Simulation summary

Within DFT (r2SCAN), Ag₄Zn [R3̄m] is found to have an electric field gradient Vzz at Zn of -2.31 ×10²¹ V/m², an asymmetry parameter of the electric field gradient at Zn of 0.00, an absolute value of eQV_zz/h at the zinc nucleus of 6.80 MHz and a highest NQR transition frequency for Zn of 2.04 MHz.
Within DFT (r2SCAN), Na2ReH9 [Pnma] is found to have a cell volume per atom of 9.2 Å³ per atom.
CdFe₂SnO₆ [Pbcm] was studied in r²SCAN+U, where its net magnetization equals 0.00 Bohr magnetons per atom.
Sr₃TiRuO₇ [I4mm] was studied in DFT (r2SCAN), where its absolute value of eQV_zz/h at the ruthenium nucleus equals 41.9 MHz and its highest NQR transition frequency for Ru equals 12.6 MHz.
Within PBEsol+D3(BJ), PbCd₄Se₅ [Imm2] (remark: doubtful: it includes the strain energy of another functional's geometry) is found to have an E_f of -0.39 eV/atom.
Sr2BeN2 [I4/mmm] was studied in DFT (PBEsol), where its softest optical mode frequency at q = 0 (negative if unstable) equals 108.8 cm-1, its lattice thermal conductivity (κxx + κyy + κzz)/3 at room temperature equals 7.705 W m⁻¹ K⁻¹, its κL (⊥ c, 300 K) equals 7.854 W m⁻¹ K⁻¹, its lattice thermal conductivity parallel to c (300 K) equals 7.408 W m⁻¹ K⁻¹ and its isotopically pure lattice thermal conductivity κ_pure at room temperature, averaged over x, y and z equals 7.728 W m⁻¹ K⁻¹.
SrInNbO5 [C2/c] was studied in DFT (r2SCAN), where its formation energy relative to the convex hull equals 120 meV/atom, its crystal binding energy relative to isolated atoms equals 5.76 eV/atom and its calculated density equals 5.21 g/cm³.
Nb3NiMo4 [P4/mmm] was studied in PET-OMat-S (machine-learned potential), where its E_f equals 0.02 eV/atom.
Co₃Rh₁₂Ga [Im3̄m] was studied in DFT (r2SCAN), where its E_f equals -0.06 eV/atom.
LiLa(CN₂)₂ [P2₁/m] was studied in r²SCAN shifted to the HSE06 gap, where its long-wavelength limit of the optical refractive index n∞ equals 2.04, its electronic part of the relative permittivity (εel) equals 4.15, its index of refraction at 589 nm equals 2.10, its static electronic birefringence equals 0.447, its 589 nm birefringence equals 0.496 and its Abbe's number equals 24.
V5Au [Cmmm] was studied in DFT (r2SCAN), where its cell volume per atom equals 14.1 Å³ per atom.
FeRuRh₂ [I4/mmm] was studied in DFT (r2SCAN), where its spectral extent of optical hyperbolicity equals 0.00 eV and its absorptive part ε2 of the interband dielectric function averaged from 800 to 2500 nm equals 93.